First-principles data

Calculations on Ru3Pd3Ge2Si in Amm2 with OFR2 yield a unit cell volume (Z = 2) of 257.2 Å³.
Calculations on Si7Ge3Sn4 in R3m, No. 160 with PET-OMAD-S (machine-learned potential) yield a unit cell volume (hexagonal axes, 42 atoms) of 1017 Å³ and a volume per atom of 24.22 Å³.
With SevenNet-0 (machine-learned potential), we obtain for Pd12W2V in I4/m, No. 87 a unit cell volume (30 atoms) of 456.1 Å³.
Calculations on bct Sn in I4/mmm with MACE-MPA-0 (machine-learned potential) yield a unit cell volume (2 atoms) of 54.78 Å³.
With r²SCAN, we obtain for Mg3Li2Si2 in P2/m, No. 10 a unit cell volume (Z = 2) of 255.5 Å³.
Calculations on delta-SnAu in P63/mmc, No. 194 with OFR2 yield a unit cell volume of 90.32 Å³ and a number of formula units Z of 2.
With r²SCAN, we obtain for LiNdO2 in P21/c a unit cell volume (Z = 4) of 197.9 Å³.
Calculations on MgInMnCl6 in P312 with GGA-PBEsol yield a unit cell volume of 210.6 Å³, a number of formula units Z of 1 and a volume per atom of 23.40 Å³.
Calculations on defect chalcopyrite Al2CdTe4 in I-4, No. 82 with PET-MAD-S 1.6 (machine-learned potential) yield a unit cell volume (Z = 2) of 460.9 Å³.
With GGA-PBEsol, we obtain for MgMnPt2 in Pmmm a unit cell volume (4 atoms) of 58.98 Å³.
With MACE-MPA-0 (machine-learned potential), we obtain for ordered Cd0.5Zn0.5S in P-4m2, No. 115 a unit cell volume (4 atoms) of 92.16 Å³.
With r2SCAN+rVV10, we obtain for ordered In0.25Ga0.75Sb in P-43m, No. 215 a unit cell volume (8 atoms) of 239.7 Å³.
With r²SCAN, we obtain for Au3Ta in P-6m2, No. 187 a unit cell volume (4 atoms) of 70.58 Å³ and a volume per atom of 17.64 Å³.
Calculations on Rh2HfP2 in P-3m1, No. 164 with GGA-PBEsol yield a unit cell volume of 76.13 Å³ and a number of atoms in the cell of 5.
Calculations on rutile SnO2 in P42/mnm with GGA-PBEsol yield a unit cell volume (Z = 2) of 76.18 Å³.
Calculations on MoPt3 in Pmmm with vdW-DF yield a unit cell volume (Z = 1) of 64.55 Å³.
Calculations on InIrY2 in P4/mmm, No. 123 with r²SCAN yield a unit cell volume of 93.71 Å³, a number of atoms in the cell of 4 and a volume per atom of 23.43 Å³.
With GGA-PBE, we obtain for monoclinic lutetium oxide a unit cell volume of 396.0 Å³, a number of atoms in the cell of 30 and a volume per atom of 13.20 Å³.
With r²SCAN, we obtain for CsCl-type strontium telluride in Pm-3m, No. 221 a unit cell volume of 67.96 Å³, a number of atoms in the cell of 2 and a volume per atom of 33.98 Å³.
With GGA-PBE, we obtain for Ga7CCl12 in R-3, No. 148 a unit cell volume (hexagonal axes) of 1353 Å³ and a number of formula units Z of 3.
Calculations on Ta3Mo2CN4 in P3m1 with HSE yield a unit cell volume of 104.4 Å³, a number of formula units Z of 1 and a volume per atom of 10.44 Å³.
Calculations on Pt2PdTe3Se3 in R3, No. 146 with rVV10 yield a unit cell volume (hexagonal axes) of 641.7 Å³ and a number of atoms in the cell of 27.
With r2SCAN+U+rVV10, we obtain for KMnVBr6 in C2/c a unit cell volume (36 atoms) of 1113 Å³ and a volume per atom of 30.91 Å³.
Calculations on AuRb4ICl2 in P2/m, No. 10 with rev-vdW-DF2 yield a unit cell volume of 328.6 Å³ and a number of atoms in the cell of 8.
Calculations on Pd3La2Ge in R-3m, No. 166 with HSE yield a unit cell volume (hexagonal axes, Z = 3) of 360.8 Å³.
Calculations on PbTl2HgBr4 in C2/m, No. 12 with SevenNet-l3i5 (machine-learned potential) (remark: doubtful: it relaxed to a cell whose proportions differ from the given one's by over 8%) yield a unit cell volume (Z = 2) of 621.5 Å³.
With r2SCAN+rVV10, we obtain for Rb13Ag2P5 in P63/mmc a unit cell volume of 1466 Å³ and a number of formula units Z of 2.
Calculations on aluminum (Al) in Fmmm, No. 69 with GGA-PBE yield a unit cell volume (8 atoms) of 148.8 Å³ and a volume per atom of 18.60 Å³.
Calculations on PdPtRhNb in I-4m2, No. 119 with DFT-LDA yield a unit cell volume of 117.7 Å³ and a number of formula units Z of 2.
Calculations on RhCoSc2 in Fm-3m, No. 225 with r²SCAN yield a unit cell volume of 257.9 Å³ and a number of atoms in the cell of 16.
Calculations on Ru4Co2PtNi in Amm2 with HSE (remark: doubtful: the cell isn't fully relaxed) yield a unit cell volume (Z = 2) of 214.1 Å³.
Calculations on GaTa2 in P63/mmc, No. 194 with r²SCAN yield a unit cell volume of 100.6 Å³, a number of atoms in the cell of 6 and a volume per atom of 16.77 Å³.